DFT results

r2SCAN+rVV10 run on Ra2TlBi2 in Immm, orthorhombic finished: net magnetic moment = 0.00 μB per formula unit
r2SCAN run on LaMnInS3 in Pnma, orthorhombic finished: net magnetic moment = 0.00 μB per formula unit
HSE06 run on La7Ti8Sb8O45(BO3) in P3, trigonal finished: net magnetic moment = 0.00 μB/formula unit
r2SCAN+rVV10 run on KBiTiO4 in P21/c, monoclinic finished: total magnetization per formula unit = 0.00 Bohr magnetons
r2SCAN run on FeHfF7 in P21/m, monoclinic finished: total magnetization per formula unit = 0.00 Bohr magnetons
r2SCAN run on NiZn2 in Cmm2, orthorhombic finished: magnetic moment = 0.00 μB/formula unit
r2SCAN+U run on Fe4B6O12S in Cm, monoclinic finished: net moment = 0.00 μB/formula unit
r2SCAN run on NiIr4 in I4/m, tetragonal finished: net moment = 1.21 μB/formula unit
r2SCAN run on Na3CuTa4O12 in Pm, monoclinic finished: total spin moment = 0.00 μB per formula unit
r2SCAN+D4 run on Ca4GdO(BO3)3 in Cm, monoclinic (remark: in its own antiferromagnetic order) finished: total magnetization per formula unit = 0.00 Bohr magnetons
HSE06 run on Sn2FeTe2F2 in P-4m2, tetragonal (remark: doubtful: the cell isn't fully relaxed) finished: magnetic moment per formula unit = 0.00 μB
r2SCAN+rVV10 run on BaSrS4 in C2/m, monoclinic finished: net magnetic moment = 0.00 μB per formula unit
r2SCAN+rVV10 run on AgPb2YSe4 in Cmmm, orthorhombic finished: net magnetic moment = 0.00 μB per formula unit
r2SCAN+rVV10 run on La2SnO in P4/nmm, tetragonal finished: net magnetic moment = 0.00 μB/formula unit
r2SCAN run on Ti4GaC2 in Cmcm, orthorhombic finished: total spin moment = 0.00 μB per formula unit
r2SCAN+rVV10 run on Na2PtTe3 in C2/m, monoclinic finished: total magnetic moment = 0.00 μB per formula unit
r2SCAN+rVV10 run on Ag2ZnIn in Pmmn finished: magnetic moment = 0.00 μB/formula unit
r2SCAN run on Y4Zr3O12 in P-1, triclinic finished: net magnetic moment = 0.00 μB per formula unit
r2SCAN run on Zr5N4 in I4/m finished: total spin moment = 0.00 μB/formula unit
r2SCAN run on Ba2Cu2NpS5 in C2/m, monoclinic finished: total spin moment per formula unit = 0.00 μB
r2SCAN+rVV10 run on LuZr2N in R3m, rhombohedral finished: total spin moment = 0.00 μB per formula unit
r2SCAN run on BaCa3Si2O8 in P-3 finished: magnetic moment per formula unit = 0.00 μB
r2SCAN run on LiCrW2O8 in C2/c (remark: other calculations of this phase find no net moment) finished: total spin moment = 2.99 μB per formula unit
r2SCAN run on Y2IrGe6 in Cmce, orthorhombic finished: total spin moment per formula unit = 0.00 μB